Calculated properties

Mg2Al4ZrSiN8 [P1, #1]
functional: r2SCANh
unit cell volume: 178.9 Å³
number of atoms in the cell: 16

IrPtBi4 [P2/m, #10]
functional: r2SCAN+rVV10
unit cell volume: 155.2 Å³
number of atoms in the cell: 6

CuIn3 [P63/mmc, #194]
functional: r2SCAN meta-GGA
unit cell volume (8 atoms): 182.4 Å³

Zr4Ag [I4/mmm, #139]
functional: DFT (PBEsol)
unit cell volume: 210.6 Å³
number of formula units Z: 2
volume per atom: 21.06 Å³